Simulation summary

Compound  Theory  Remark  Result
a-Sr<sub>0.7</sub>Sc<sub>0.3</sub>O<sub>1.15</sub>/4H-SiC stack  r²SCAN with hybrid band edges  a learned potential made the glass  valence band offset (VBO, barrier for holes from 4H-SiC into Sr<sub>0.7</sub>Sc<sub>0.3</sub>O<sub>1.15</sub>) 1.89 eV
BaHf/a-HfO<sub>2</sub> interface  r²SCAN with HSE06 band edges  a learned potential made the glass; doubtful  barrier height Φ<sub>Bp</sub> 4.495 eV
Lu<sub>3</sub>Al/a-SiO<sub>2</sub> interface  r²SCAN with HSE06 band edges  a learned potential made the glass; doubtful  barrier height Φ<sub>Bp</sub> 5.718 eV
largely disordered Ta<sub>3</sub>Be/a-HfO<sub>2</sub> interface, with 2 interfacial O atoms per nm²  r²SCAN with HSE06 band edges  a learned potential made the glass; doubtful  barrier height Φ<sub>Bp</sub> 4.232 eV